Simulation summary

SiO₂-Al₂O₃-K₂O-ZrO₂ glass (molar ratio 74.3:12:7.8:6); r²SCAN with HSE06's shift (remark: a learned potential made the glass); theoretical optical band gap Eg from the Tauc plot 5.952 eV; n at 633 nm 1.509
La₂O₃-ZrO₂-Sc₂O₃ glass (molar ratio 36.8:52.9:10.3); r²SCAN with HSE06's shift (remark: a learned potential made the glass); theoretical optical band gap Eg from the Tauc plot 5.12 eV; n at 633 nm 2.118
SnO₂-MgO-In₂O₃ glass (molar ratio 59.8:31.5:8.7); r²SCAN with HSE06's shift (remark: a learned potential made the glass); theoretical optical band gap Eg from the Tauc plot 2.625 eV; n at 633 nm 1.988
Si₀.₇Y₀.₁₈B₀.₁₂O₀.₆₂N₀.₈₂ glass; r²SCAN with HSE06's shift (remark: a learned potential made the glass); theoretical optical band gap Eg from the Tauc plot 4.419 eV; n at 633 nm 1.898
amorphous Ta91Ti9 oxide; r²SCAN with HSE06's shift (remark: a learned potential made the glass); theoretical optical band gap Eg from the Tauc plot 4.506 eV; n at 633 nm 2.144
Ge₁₀Se₉₀ glass; r²SCAN with HSE06's shift (remark: a learned potential made the glass; this method failed a lab check: Tauc gap, between like materials); theoretical optical band gap Eg from the Tauc plot 1.579 eV
Si₀.₇₈Mg₀.₂₂O₀.₅₂N₀.₈₄ glass; r²SCAN with HSE06's shift (remark: a learned potential made the glass); theoretical optical band gap Eg from the Tauc plot 5.017 eV; n at 633 nm 1.850
Al₀.₇₁Si₀.₂₉O₀.₇₇N₀.₅₈ glass; r²SCAN with HSE06's shift (remark: a learned potential made the glass); theoretical optical band gap Eg from the Tauc plot 4.686 eV; n at 633 nm 1.841
amorphous Ge44Si22Se34; r²SCAN with HSE06's shift (remark: a learned potential made the glass; this method failed a lab check: Tauc gap, between like materials); theoretical optical band gap Eg from the Tauc plot 0.878 eV
amorphous Ge26Se56S18; r²SCAN with HSE06's shift (remark: a learned potential made the glass; this method failed a lab check: Tauc gap, between like materials); theoretical optical band gap Eg from the Tauc plot 1.920 eV
Te₆₈Si₃₂ glass; r²SCAN with HSE06's shift (remark: a learned potential made the glass; this method failed a lab check: Tauc gap, between like materials); theoretical optical band gap Eg from the Tauc plot 1.194 eV
Se₃₅Te₂₉Sb₂₁Ge₁₅ glass; r²SCAN with HSE06's shift (remark: a learned potential made the glass; this method failed a lab check: Tauc gap, between like materials); theoretical optical band gap Eg from the Tauc plot 1.13 eV
Si₀.₉₅Y₀.₀₅O₀.₁₂N₁.₂₄ glass; r²SCAN with HSE06's shift (remark: a learned potential made the glass); theoretical optical band gap Eg from the Tauc plot 4.256 eV; n at 633 nm 2.026
amorphous Sb18Ge17Te65; r²SCAN with HSE06's shift (remark: a learned potential made the glass; this method failed a lab check: Tauc gap, between like materials); theoretical optical band gap Eg from the Tauc plot 0.438 eV
Se₆₇Ge₁₆Si₁₁P₆ glass; r²SCAN with HSE06's shift (remark: a learned potential made the glass; this method failed a lab check: Tauc gap, between like materials); theoretical optical band gap Eg from the Tauc plot 1.602 eV
Ta₂O₅-TiO₂-SiO₂ glass (molar ratio 53.8:29.2:16.9); r²SCAN with HSE06's shift (remark: a learned potential made the glass); theoretical optical band gap Eg from the Tauc plot 4.45 eV; n at 633 nm 2.062